First-principles data

1. Rb2CaBrClI2 (space group Immm): LDA (remark: doubtful: the cell and its end members may not have kept one structure) enthalpy of mixing ΔH_mix from the I4/mmm end members Rb2CaCl2I2 and Rb2CaBr2I2 1.240 meV/atom